HSE06 gives rhombohedral Ti2GaC (space group R3m) (+1% [1-100] uniaxial strain) a density of states within about 0.2 eV of the Fermi level of 0.219 states/eV per atom, a mean Fermi velocity of 6.068 10⁵ m/s, an energy relative to the unstrained cell of 1.311 meV/atom and a uniaxial stress, positive in tension of 3.095 GPa.
r2SCAN gives tetragonal LaY4Cu5 (space group P4/mmm) a resistivity times mean free path along worst axis of 17.6 ×10⁻¹⁶ Ω m².
MACE-MPA-0 (machine-learned potential) gives Cu substituting for Fe in Sc3Fe2Co7 (space group R-3m) (1 in 6) a substitution energy of 0.2 eV.
r2SCAN gives trigonal Y2Rh12P7 (space group P-3) a mean Bader charge (Y) of 1.81 e, a mean Bader charge (Rh) of -0.19 e and a mean Bader charge (P) of -0.19 e.
r2SCAN predicts that the 119Sn Mössbauer parameters of orthorhombic ScRu2Sn2 (space group Pmmn) has a mean isomer shift against CaSnO3 or SnO2 of 1.60 mm/s.
r2SCAN predicts that wurtzite BeSe (space group P63mc) (remark: signs depend on the cell's orientation) has a second-harmonic coefficient (d33) of 5.53 pm/V and a second-harmonic coefficient (d31) of -1.40 pm/V.
r2SCAN gives tetragonal WIrCu (space group P4/nmm) (in the RuIrCu lattice) a density of states within about 0.2 eV of the Fermi level of 0.617 states/eV per atom, a Drude plasma energy (mean over directions) of 6.175 eV, a Drude plasma energy (in the basal plane) of 6.883 eV, a Drude plasma energy (along c) of 4.432 eV, a resistivity times mean free path, ρλ (mean over directions) of 7.558 10⁻¹⁶ Ω m² and a resistivity times mean free path, ρλ (in the basal plane) of 6.041 10⁻¹⁶ Ω m².
r2SCAN + SOC predicts that holes in monoclinic BaTe3O8 (space group C2/c) has a Seebeck coefficient at 600 K (doping 1e+18 per cm³) of 747 μV/K, a Seebeck coefficient at 600 K (doping 1e+19 per cm³) of 548 μV/K, a Seebeck coefficient at 600 K (doping 1e+20 per cm³) of 350 μV/K and a Seebeck coefficient at 600 K (doping 1e+21 per cm³) of 156 μV/K.
r2SCAN with HSE06 band edges predicts that a Cd monovacancy (V_Cd) in orthorhombic Mg2CdS3 (space group Fdd2) (remark: further charges may be stable) has a transition level above valence band (+4/+3) of 0.04 eV, a transition level below conduction band (+4/+3) of 3.53 eV, a transition level above valence band (+3/+2) of 0.19 eV, a transition level below conduction band (+3/+2) of 3.38 eV, a transition level above valence band (-1/-2) of 2.10 eV and a transition level below conduction band (-1/-2) of 1.47 eV.
HSE06 predicts that the (001) surface of orthorhombic HfAuIn (space group Cmcm) (8.4 Å slab) (remark: doubtful) has a work function of 3.9 eV.
r2SCAN gives tetragonal K4Mg3F10 (space group I4/mmm) a nearest neighbours (Mg–F) of 1.99 Å and a nearest neighbours (K–F) of 2.62 Å.
SevenNet-l3i5 (machine-learned potential) gives NdScSb (space group I4/mmm) a formation energy of -0.9 eV/atom.
r2SCAN+rVV10 predicts that monoclinic InSeBr (indium selenide bromide) (space group P21/c) has a volume of 28 Å³/atom.
r2SCAN+rVV10 predicts that monoclinic SrPbSiS4 (space group P21/m) has a hole mass (normal to the ab plane) of 0.94 m_e, a hole mass (along b) of 1.7 m_e and a hole mass (along a) of 4.7 m_e.
PBE0 gives cubic Sr2GaPO6 (space group Fm-3m) a computed band gap of 3.6 eV.
r2SCAN gives monoclinic Sr3Au3Si (space group C2/m) a field gradient Vzz (Si) of 0.96 ×10²¹ V/m².